First-principles data

r2SCAN run on Ba2In6Ga3 (space group P-62m) finished: bulk resistivity times mean free path along the axis where the product is largest = 39.4 ×10⁻¹⁶ Ω m²
r2SCAN run on RhPd4Pt3 (space group Pmm2, No. 25) finished: bulk resistivity times mean free path along the axis where the product is largest = 10.1 ×10⁻¹⁶ Ω m², spin polarisation of the current = 16 %
r2SCAN run on SrIn5Ga2 (space group Immm, No. 71) finished: bulk resistivity times mean free path along the axis where the product is largest = 32.0 ×10⁻¹⁶ Ω m²
r2SCAN run on YTaGe (space group I4/mmm, No. 139) finished: bulk resistivity times mean free path along the axis where the product is largest = 55.5 ×10⁻¹⁶ Ω m²
r2SCAN run on Pd5Ge3 (space group C2/c, No. 15) finished: bulk resistivity times mean free path along the axis where the product is largest = 25.3 ×10⁻¹⁶ Ω m²
r2SCAN run on V2Ni8As (space group C2/m, No. 12) finished: bulk resistivity times mean free path along the axis where the product is largest = 24.3 ×10⁻¹⁶ Ω m²
r2SCAN run on Ti4FeN2 (space group Cmcm, No. 63) finished: bulk resistivity times mean free path along the axis where the product is largest = 23.9 ×10⁻¹⁶ Ω m²
r2SCAN run on Sr3Zn5 (space group C2/m, No. 12) finished: bulk resistivity times mean free path along the axis where the product is largest = 33.7 ×10⁻¹⁶ Ω m²
r2SCAN run on AlRh2O6 (space group P42/mnm, No. 136) finished: bulk resistivity times mean free path along the axis where the product is largest = 49.5 ×10⁻¹⁶ Ω m²
r2SCAN run on ZrCo2Zn (space group P4/mmm, No. 123) finished: bulk resistivity times mean free path along the axis where the product is largest = 97.4 ×10⁻¹⁶ Ω m²
r2SCAN run on Sc8GaC4 (space group I4/m, No. 87) finished: bulk resistivity times mean free path along the axis where the product is largest = 55.4 ×10⁻¹⁶ Ω m², spin polarisation of the current = 4 %
r2SCAN run on Co2ZrSn (space group P63/mmc, No. 194) finished: bulk resistivity times mean free path along the axis where the product is largest = 54.5 ×10⁻¹⁶ Ω m²
r2SCAN run on LiSnRuO4 (space group Imma, No. 74) finished: bulk resistivity times mean free path along the axis where the product is largest = 337 ×10⁻¹⁶ Ω m², spin polarisation of the current = -17 %
r2SCAN run on Hf3ZnGa3 (space group C2/m, No. 12) finished: bulk resistivity times mean free path along the axis where the product is largest = 32.4 ×10⁻¹⁶ Ω m²
r2SCAN run on Sc2CrGaC (space group P4/mmm, No. 123) finished: bulk resistivity times mean free path along the axis where the product is largest = 19.7 ×10⁻¹⁶ Ω m²
r2SCAN run on Pa2NiSi3 (space group Pmm2) finished: bulk resistivity times mean free path along the axis where the product is largest = 26.0 ×10⁻¹⁶ Ω m²